Simulation summary

Q: What does LDA give for ReSSe (#164)?
A: The unit-cell volume is 104.8 Å³ and the number of formula units Z is 2.

Q: What does PBEsol give for half-Heusler MgPtSn?
A: The conventional cell volume (Z = 4) is 247.4 Å³.

Task: estimate the PET-MAD-S 1.6 (machine-learned potential) result for Mg₂YAs₂ (#164).
Answer: cell volume 112.0 Å³, number of atoms in the cell 5 and volume per atom 22.39 Å³

Q: What does HISS give for TaB₂ (tantalum diboride) (#194)?
A: The cell volume V is 115.1 Å³ and the number of formula units Z is 4.

Q: What does PBEsol give for InGaSb₂ (#156)?
A: The volume of the conventional unit cell is 379.4 Å³ and the number of formula units Z is 3.

Q: What does PET-OMAD-S (machine-learned potential) give for ZrNbN₂ (#166)?
A: The volume of the conventional unit cell (hexagonal axes, Z = 3) is 133.3 Å³ and the volume per atom is 11.11 Å³.

Q: What does PBEsol give for Ca₂NF (calcium nitride fluoride) (#227)?
A: The unit cell volume is 966.3 Å³ and the number of formula units Z is 16.

Task: estimate the PBE result for NaSrAuGe (Ama2).
Answer: unit cell volume (Z = 4) 414.6 Å³ and volume per atom 25.91 Å³

Task: estimate the r2SCAN result for Cu₂Sb (dicopper antimonide) (#225).
Answer: volume of the conventional unit cell (Z = 4) 217.8 Å³

Q: What does GAM give for rutile vanadium(IV) oxide?
A: The unit-cell volume (6 atoms) is 61.15 Å³ and the volume per atom is 10.19 Å³.

Q: What does r2SCAN+rVV10 give for Tl3Ag2BiTe4 (C2/m)?
A: The cell volume is 621.2 Å³ and the number of formula units Z is 2.

Task: estimate the r2SCAN result for CuPN₂ (#166).
Answer: volume of the unit cell (hexagonal axes) 107.9 Å³ and number of formula units Z 3

Q: What does r2SCAN give for BeCN₂ (#160)?
A: The cell volume (hexagonal axes) is 108.0 Å³, the number of atoms in the cell is 12 and the volume per atom is 9.000 Å³.

Q: What does r2SCAN+U give for Ni₂CrV₃(PO₄)₆ (#1)?
A: The cell volume V is 422.6 Å³ and the number of formula units Z is 1.

Task: estimate the SevenNet-l3i5 (machine-learned potential) result for ZnAl2Se2Te2 (C2).
Answer: cell volume (Z = 2) 399.1 Å³

Task: estimate the PET-OMAD-S (machine-learned potential) result for ScSeS (#12).
Answer: unit cell volume 257.9 Å³ and number of atoms in the cell 12

Q: What does PBEsol give for CaB₂O₄ (calcium metaborate) (#66)?
A: The conventional cell volume (28 atoms) is 267.9 Å³ and the volume per atom is 9.568 Å³.

Task: estimate the HSE06 result for Ba3Sr2N2S2 (Cm).
Answer: unit cell volume 508.4 Å³ and number of formula units Z 2

Task: estimate the LDA result for WRuAl₂ (#139).
Answer: unit-cell volume (8 atoms) 113.6 Å³

Task: estimate the r2SCAN+U result for Ce₄NbO₁₀ (#166).
Answer: unit-cell volume (hexagonal axes) 581.0 Å³ and number of formula units Z 3

Task: estimate the Stillinger-Weber (force field) result for CdZnS₂ (#115).
Answer: cell volume 88.63 Å³, number of formula units Z 1 and volume per atom 22.16 Å³

Task: estimate the r2SCAN result for La₃Cu₂Zn₉ (#71).
Answer: conventional cell volume 524.7 Å³, number of formula units Z 2 and volume per atom 18.74 Å³

Task: estimate the r2SCAN result for GaAlAs₂ (#156).
Answer: cell volume 91.29 Å³ and number of atoms in the cell 4

Task: estimate the r2SCAN result for Mg5Se3STe (Cm).
Answer: unit cell volume 420.4 Å³ and number of atoms in the cell 20

Task: estimate the PBEsol result for Ta5NbRu6 (C2/m).
Answer: unit-cell volume (Z = 2) 372.8 Å³

Q: What does AM05 give for PtAu₅ (#65)?
A: The unit cell volume is 201.6 Å³ and the number of atoms in the cell is 12.

Task: estimate the PBEsol result for B2 CoFe.
Answer: conventional cell volume 22.16 Å³ and number of formula units Z 1

Q: What does vdW-DF-cx give for Hf₂AuAl₃ (#166)?
A: The cell volume (hexagonal axes) is 311.2 Å³, the number of atoms in the cell is 18 and the volume per atom is 17.29 Å³.

Q: What does r2SCAN give for Li₂EuSiS₄ (#121)?
A: The volume of the conventional unit cell is 320.5 Å³ and the number of atoms in the cell is 16.

Task: estimate the r2SCAN+rVV10 result for Cs₂NaLiZn₂O₄ (#8).
Answer: unit cell volume 319.0 Å³ and number of formula units Z 2

Q: What does TPSS give for Ga3As2N5 (I-4m2)?
A: The cell volume (20 atoms) is 264.2 Å³.

Q: What does rev-vdW-DF2 give for InBNSb (P3m1)?
A: The unit cell volume is 134.6 Å³ and the number of atoms in the cell is 8.